We ran r2SCAN on Hf5AlSn2 intermetallic [I4/mcm, No. 140] and found that its cell volume V (32 atoms) is 671.7 Å³.
When Mn2ZrWO8 (manganese zirconium tungsten oxide) [Cmmm, No. 65] is calculated with MACE-MPA-0 (machine-learned potential) (remark: not the ground state), the unit cell volume is 290.7 Å³ and the number of formula units Z is 2.
When InBNAs [P3m1, No. 156] is calculated with LDA, the conventional cell volume is 111.5 Å³ and the number of formula units Z is 2.
When hcp Ta [P63/mmc, No. 194] is calculated with LDA, the unit cell volume (2 atoms) is 35.27 Å³.
When zinc-blende AlP is calculated with HSE06+D3, the volume of the unit cell is 159.3 Å³ and the number of atoms in the cell is 8.
We ran PET-OMAD-S (machine-learned potential) on TaC [P63/mmc] and found that its cell volume V is 51.68 Å³ and its number of formula units Z is 2.
When NaTlRuBr6 (sodium thallium ruthenium bromide) [C2, No. 5] is calculated with r²SCAN+rVV10, the unit cell volume is 567.9 Å³ and the number of atoms in the cell is 18.
We ran r²SCAN+rVV10 on Ca2Y2O5 (calcium yttrium oxide) [P63mc, No. 186] and found that its cell volume is 249.5 Å³ and its number of atoms in the cell is 18.
When Hf3Te (hafnium telluride) [I-4, No. 82] is calculated with r2SCAN, the unit cell volume (Z = 8) is 703.9 Å³ and the volume per atom is 22.00 Å³.
We ran PBEsol on Lu3NbN4 (lutetium niobium nitride) [Cmmm, No. 65] and found that its cell volume V is 193.7 Å³, its number of atoms in the cell is 16 and its volume per atom is 12.11 Å³.
We ran MACE-MPA-0 (machine-learned potential) on Ba2PdO3 (barium palladium oxide) [Immm, No. 71] and found that its conventional cell volume is 218.0 Å³, its number of formula units Z is 2 and its volume per atom is 18.17 Å³.
When B1 PbTe is calculated with LDA, the volume of the unit cell is 258.9 Å³ and the number of atoms in the cell is 8.
We ran HSE06 on LaIrCu intermetallic [Imma, No. 74] and found that its unit-cell volume is 221.4 Å³ and its number of formula units Z is 4.
We ran PBEsol on TaTiW2 intermetallic [Fm-3m, No. 225] and found that its conventional cell volume (16 atoms) is 256.9 Å³.
We ran PET-OMat-S (machine-learned potential) on LiCuHgI4 (lithium copper mercury iodide) [P222, No. 16] and found that its unit cell volume (Z = 1) is 254.5 Å³.
When C13H10BrNO [P21, No. 4] is calculated with r²SCAN+rVV10, the volume of the unit cell is 520.5 Å³, the number of formula units Z is 2 and the volume per atom is 10.01 Å³.